DFT results

HSE06 gives Cu2HgSiTe2S2 (C2) a calculated least direct gap of 1.01 eV and a calculated band gap with spin-orbit coupling of 0.95 eV.
HSE06 predicts that IrPTe (P213, no. 198) has a calculated least direct gap of 2.24 eV, a calculated band gap with spin-orbit coupling of 1.46 eV and a calculated least direct gap with spin-orbit coupling of 2.13 eV.
HSE06 predicts that RbCoSbCl6 (P312, no. 149) has a calculated least direct gap of 3.47 eV and a calculated band gap with spin-orbit coupling of 3.45 eV.
HSE06 gives CsRb2BP2 (C2/c, no. 15) a calculated least direct gap of 2.77 eV and a calculated band gap with spin-orbit coupling of 2.41 eV.